At the vdW-DF-cx level, Au2Cu2Sn (I4mm) (remark: doubtful: it relaxed to a cell whose proportions differ from the given one's by over 8%) shows a unit-cell volume of 165.0 Å³ and a number of atoms in the cell of 10.

At the MACE-MPA-0 (machine-learned potential) level, CuZnSn2O6 (R3) shows a unit cell volume (hexagonal axes, Z = 3) of 349.5 Å³.

According to r2SCAN+D4, AuI (P4_2/ncm, #138) has a volume of the conventional unit cell of 262.7 Å³ and a number of formula units Z of 4.

According to rVV10, C8H9NOS (P-1) has a unit cell volume of 387.8 Å³, a number of formula units Z of 2 and a volume per atom of 9.696 Å³.

According to r2SCAN+rVV10, La2GeTe4 (I-42d, #122) has a volume of the unit cell (28 atoms) of 874.2 Å³.

At the PBEsol level, Ga3AlP3Sb (R3m, #160) shows a volume of the unit cell (hexagonal axes) of 532.6 Å³, a number of formula units Z of 3 and a volume per atom of 22.19 Å³.

According to PBEsol, Ge2ZrNbO6 (P4/mmm, #123) has a cell volume V (Z = 1) of 131.3 Å³.

According to rigid-ion Morse (force field), MgZnO2 (Pmc2_1, #26) has a unit cell volume of 94.79 Å³, a number of formula units Z of 2 and a volume per atom of 11.85 Å³.

According to CHGNet 0.3.0 (machine-learned potential), Fe2AlO4 spinel (Fd-3m, #227) has a cell volume of 587.0 Å³ and a number of atoms in the cell of 56.

At the PET-OMAD-S (machine-learned potential) level, BC2P (Pmm2, #25) shows a unit-cell volume (Z = 1) of 32.94 Å³.

At the PET-OMat-S (machine-learned potential) level, Ga3AlN4 (P-43m, #215) shows a volume of the unit cell of 91.75 Å³, a number of formula units Z of 1 and a volume per atom of 11.47 Å³.

At the r2SCAN level, ordered Hf0.5Zr0.5N (P4/mmm, #123) shows a volume of the conventional unit cell of 47.16 Å³ and a number of atoms in the cell of 4.

According to PBEsol, Cd4Sn4Se7Te (Pmm2, #25) has a volume of the conventional unit cell of 485.6 Å³ and a number of formula units Z of 1.

According to PBEsol, FeCo3Ru4Ni6 (Pm, #6) has a unit cell volume (14 atoms) of 160.5 Å³ and a volume per atom of 11.47 Å³.

At the PBE+D3(BJ) level, As2Se3 (R-3m, #166) shows a volume of the conventional unit cell (hexagonal axes) of 335.0 Å³, a number of atoms in the cell of 15 and a volume per atom of 22.34 Å³.

According to PBE, HoFe4Ga4Al4 (I4/mmm, #139) has a conventional cell volume (Z = 2) of 379.6 Å³ and a volume per atom of 14.60 Å³.

At the PBEsol level, TlLaCu2Cl6 (R-3, #148) shows a volume of the conventional unit cell (hexagonal axes) of 891.0 Å³ and a number of atoms in the cell of 30.

At the r2SCAN+rVV10 level, GeTa2Te6 (P2_1/c, #14) shows a conventional cell volume (Z = 4) of 1022 Å³.

At the GAM level, YAg3Ge (P4mm, #99) shows a conventional cell volume (Z = 1) of 110.7 Å³.

According to PET-OMat-S (machine-learned potential), Sb4SeTe5 (Cm, #8) has a unit cell volume of 689.6 Å³ and a number of formula units Z of 2.

At the PET-OMat-S (machine-learned potential) level, Co2Ag2CuRh (C2/m, #12) shows a volume of the unit cell of 339.5 Å³ and a number of formula units Z of 4.

According to PBEsol, AlGa3P4 (I-42m, #121) has a cell volume V of 323.0 Å³ and a number of formula units Z of 2.

At the PET-OMat-S (machine-learned potential) level, Mg2Hf2ZnCd3 (Fmmm) shows a unit cell volume of 654.6 Å³, a number of formula units Z of 4 and a volume per atom of 20.46 Å³.

According to HSE06, anhydrous copper nitroprusside (FeCuC5N6O) has a unit cell volume of 556.4 Å³ and a number of atoms in the cell of 28.